Calculated properties

When DyCrO4 (space group I41/amd) is calculated with r2SCAN meta-GGA, the energy above hull is 0.0 meV/atom, the states at Fermi level is 0.28 per eV per atom, the unenhanced Sommerfeld coefficient is 3.96 mJ/(mol K²), the density is 5.89 g/cm³ and the net moment without 4f moments is 1 μB per formula unit. When ScZr₂Ni (space group P4mm) is calculated with r2SCAN meta-GGA, the energy above hull is 93 meV/atom, the cohesive energy is 5.19 eV/atom, the states at Fermi level is 1.07 per eV per atom, the unenhanced Sommerfeld coefficient is 10.12 mJ/(mol K²) and the density is 6.00 g/cm³. We ran r2SCAN meta-GGA on Li₃Sc₂HfS₆ (space group C2/m) and found that its energy above hull is 10 meV/atom, its cohesive energy is 4.99 eV/atom, its states at Fermi level is 0.29 per eV per atom, its unenhanced Sommerfeld coefficient is 8.3 mJ/(mol K²), its density is 3.77 g/cm³ and its formation energy with spin-orbit coupling is -1.914 eV/atom. We ran r2SCAN+rVV10 on HfSnSe4 (space group P2/m) and found that its energy above hull is 56 meV/atom, its cohesive energy is 4.43 eV/atom, its states at Fermi level is 0.12 per eV per atom, its unenhanced Sommerfeld coefficient is 1.68 mJ/(mol K²), its density is 6.53 g/cm³ and its formation energy with spin-orbit coupling is -0.936 eV/atom. When CrFe₂Pt (space group P4/mmm) is calculated with r2SCAN meta-GGA, the energy above hull is 28 meV/atom, the cohesive energy is 4.84 eV/atom, the states at Fermi level is 0.36 per eV per atom, the unenhanced Sommerfeld coefficient is 3.36 mJ/(mol K²), the density is 11.31 g/cm³ and the formation energy with spin-orbit coupling is -0.215 eV/atom. When MgRhCuGa (space group F-43m) is calculated with r2SCAN meta-GGA, the energy above hull is 109 meV/atom, the cohesive energy is 3.87 eV/atom, the states at Fermi level is 0.42 per eV per atom, the unenhanced Sommerfeld coefficient is 3.96 mJ/(mol K²) and the density is 7.79 g/cm³. When Pd₂Pt₃Ge₂ (space group C2/m) is calculated with r2SCAN meta-GGA, the energy above hull is 91 meV/atom, the cohesive energy is 5.05 eV/atom, the states at Fermi level is 0.36 per eV per atom, the unenhanced Sommerfeld coefficient is 5.88 mJ/(mol K²), the density is 14.39 g/cm³ and the formation energy with spin-orbit coupling is -0.307 eV/atom. When CaRh₂Sb₂ (space group C2/m) is calculated with r2SCAN meta-GGA, the energy above hull is 50 meV/atom, the cohesive energy is 4.34 eV/atom, the states at Fermi level is 0.34 per eV per atom, the unenhanced Sommerfeld coefficient is 4.05 mJ/(mol K²), the density is 7.38 g/cm³ and the formation energy with spin-orbit coupling is -0.726 eV/atom. When HfTi₄Te₁₀ (space group P3̄m1) is calculated with r2SCAN+rVV10, the energy above hull is 6 meV/atom, the cohesive energy is 4.28 eV/atom, the states at Fermi level is 0.38 per eV per atom, the unenhanced Sommerfeld coefficient is 13.5 mJ/(mol K²), the density is 6.52 g/cm³ and the formation energy with spin-orbit coupling is -0.851 eV/atom. When Ti4CN (space group P2/m) is calculated with r2SCAN meta-GGA, the energy above hull is 42 meV/atom, the cohesive energy is 6.26 eV/atom, the states at Fermi level is 0.71 per eV per atom, the unenhanced Sommerfeld coefficient is 10.08 mJ/(mol K²) and the density is 4.71 g/cm³. As measured, CaHg (Pm-3m) has a formation enthalpy of -0.589 eV/atom (298 K, Knudsen effusion mass spectrometry). When CsCl-type CaHg (space group Pm3̄m) is calculated with r2SCAN meta-GGA, the energy above hull is 0.0 meV/atom, the cohesive energy is 1.88 eV/atom, the states at Fermi level is 0.54 per eV per atom, the unenhanced Sommerfeld coefficient is 2.56 mJ/(mol K²), the density is 7.55 g/cm³ and the formation energy with spin-orbit coupling is -0.666 eV/atom. We ran r2SCAN meta-GGA on Eu₂VMoO₈ (space group I4̄) and found that its energy above hull is 0.0 meV/atom, its cohesive energy is 6.04 eV/atom, its states at Fermi level is 0.84 per eV per atom, its unenhanced Sommerfeld coefficient is 23.6 mJ/(mol K²) and its density is 6.06 g/cm³. We ran r2SCAN meta-GGA on V₃NiC (space group P2₁/m) and found that its energy above hull is 118 meV/atom, its cohesive energy is 5.57 eV/atom, its states at Fermi level is 0.77 per eV per atom, its unenhanced Sommerfeld coefficient is 9.10 mJ/(mol K²) and its density is 6.56 g/cm³. When LuB₂C (space group Pbam) is calculated with r2SCAN meta-GGA, the energy above hull is 0.0 meV/atom, the cohesive energy is 6.71 eV/atom, the states at Fermi level is 0.18 per eV per atom, the unenhanced Sommerfeld coefficient is 1.72 mJ/(mol K²) and the density is 8.59 g/cm³. We ran r2SCAN meta-GGA on WC-type tantalum arsenide (TaAs) and found that its energy above hull is 0.0 meV/atom, its cohesive energy is 6.05 eV/atom, its states at Fermi level is 0.14 per eV per atom, its unenhanced Sommerfeld coefficient is 0.66 mJ/(mol K²), its density is 12.24 g/cm³ and its formation energy with spin-orbit coupling is -0.636 eV/atom. When Y₃CoSi₂ (space group Pnma) is calculated with r2SCAN meta-GGA, the energy above hull is 13 meV/atom, the cohesive energy is 5.10 eV/atom, the states at Fermi level is 0.50 per eV per atom, the unenhanced Sommerfeld coefficient is 7.02 mJ/(mol K²) and the density is 4.83 g/cm³.